First-principles data

At the r2SCAN meta-GGA level, Pt3In in I4/mmm shows an average volume of platinum atoms by Bader partitioning of 17.4 Å^3 and an average volume of indium atoms by Bader partitioning of 12.9 Å^3.

At the r2SCAN meta-GGA level, α-zinc aluminum sulfide shows an average volume of zinc atoms by Bader partitioning of 13.3 Å^3, an average volume of aluminum atoms by Bader partitioning of 4.6 Å^3 and an average volume of sulfur atoms by Bader partitioning of 25.8 Å^3.

According to r2SCAN+rVV10, YMnInSe3 in Cmcm has an average volume of yttrium atoms by Bader partitioning of 15.0 Å^3, an average volume of manganese atoms by Bader partitioning of 13.7 Å^3, an average volume of indium atoms by Bader partitioning of 28.6 Å^3 and an average volume of selenium atoms by Bader partitioning of 33.8 Å^3.

At the r2SCAN+U+rVV10 level, monoclinic LiFe<sub>3</sub>Cl<sub>9</sub> in Cc shows an average volume of lithium atoms by Bader partitioning of 3.6 Å^3, an average volume of iron atoms by Bader partitioning of 12.0 Å^3 and an average volume of chlorine atoms by Bader partitioning of 33.1 Å^3.

At the r2SCAN+rVV10 level, triclinic C<sub>10</sub>H<sub>16</sub>ClN<sub>3</sub>O<sub>3</sub> in P-1 shows an average volume of carbon atoms by Bader partitioning of 9.1 Å^3, an average volume of hydrogen atoms by Bader partitioning of 4.9 Å^3, an average volume of oxygen atoms by Bader partitioning of 17.8 Å^3, an average volume of nitrogen atoms by Bader partitioning of 9.7 Å^3 and an average volume of chlorine atoms by Bader partitioning of 33.9 Å^3.

At the r2SCAN meta-GGA level, GdAl2Si2 in P-3m1 shows an average volume of gadolinium atoms by Bader partitioning of 18.5 Å^3, an average volume of aluminum atoms by Bader partitioning of 8.4 Å^3 and an average volume of silicon atoms by Bader partitioning of 33.0 Å^3.

At the r2SCAN meta-GGA level, VCr2Si in P42/mmc shows an average volume of vanadium atoms by Bader partitioning of 9.9 Å^3, an average volume of chromium atoms by Bader partitioning of 11.0 Å^3 and an average volume of silicon atoms by Bader partitioning of 15.1 Å^3.

At the r2SCAN meta-GGA level, Ta2S in Pbcm shows an average volume of tantalum atoms by Bader partitioning of 16.6 Å^3 and an average volume of sulfur atoms by Bader partitioning of 19.5 Å^3.

According to r2SCAN+rVV10, rhombohedral CsBiIn<sub>2</sub>I<sub>6</sub> in R3 has an average volume of cesium atoms by Bader partitioning of 43.2 Å^3, an average volume of bismuth atoms by Bader partitioning of 24.9 Å^3, an average volume of indium atoms by Bader partitioning of 31.2 Å^3 and an average volume of iodine atoms by Bader partitioning of 53.7 Å^3.

At the r2SCAN meta-GGA level, tetragonal ScNb<sub>4</sub>Mn<sub>5</sub> in P4/mmm shows an average volume of scandium atoms by Bader partitioning of 12.8 Å^3, an average volume of niobium atoms by Bader partitioning of 15.0 Å^3 and an average volume of manganese atoms by Bader partitioning of 16.3 Å^3.

At the r2SCAN meta-GGA level, tetragonal Mg<sub>30</sub>ZnAlO<sub>32</sub> in P4/mmm shows an average volume of magnesium atoms by Bader partitioning of 4.5 Å^3, an average volume of zinc atoms by Bader partitioning of 10.8 Å^3, an average volume of aluminum atoms by Bader partitioning of 3.3 Å^3 and an average volume of oxygen atoms by Bader partitioning of 14.1 Å^3.

According to r2SCAN+rVV10, RbGdTe2 in R-3m has an average volume of rubidium atoms by Bader partitioning of 29.7 Å^3, an average volume of gadolinium atoms by Bader partitioning of 19.1 Å^3 and an average volume of tellurium atoms by Bader partitioning of 50.4 Å^3.

At the r2SCAN+rVV10 level, TlBiTe2 in R-3m shows an average volume of thallium atoms by Bader partitioning of 31.4 Å^3, an average volume of bismuth atoms by Bader partitioning of 27.1 Å^3 and an average volume of tellurium atoms by Bader partitioning of 40.1 Å^3.

According to r2SCAN meta-GGA, orthorhombic Ba<sub>2</sub>PdF<sub>6</sub> in Cmce has an average volume of barium atoms by Bader partitioning of 24.2 Å^3, an average volume of palladium atoms by Bader partitioning of 18.9 Å^3 and an average volume of fluorine atoms by Bader partitioning of 15.7 Å^3.

According to r2SCAN meta-GGA, ScCoSn4 in I4/mcm has an average volume of scandium atoms by Bader partitioning of 12.8 Å^3, an average volume of cobalt atoms by Bader partitioning of 14.7 Å^3 and an average volume of tin atoms by Bader partitioning of 25.8 Å^3.

At the r2SCAN meta-GGA level, PrY3S6 in P21/m shows an average volume of praseodymium atoms by Bader partitioning of 19.5 Å^3, an average volume of yttrium atoms by Bader partitioning of 14.5 Å^3 and an average volume of sulfur atoms by Bader partitioning of 29.4 Å^3.